First-principles data

[DFT-r2SCAN] BaSnB12 (space group Fm-3m): cell volume (Z = 4) = 605.9 Å³
[HSE06+D3(BJ)] Nb3VO10 (space group Pm): volume of the unit cell = 185.2 Å³, number of atoms in the cell = 14, volume per atom = 13.23 Å³
[DFT (LDA)] aluminum nitride (space group F-43m): cell volume V (Z = 4) = 81.84 Å³
[DFT-PBEsol] HfTiNb2N4 (space group P2/m): unit cell volume = 83.45 Å³, number of formula units Z = 1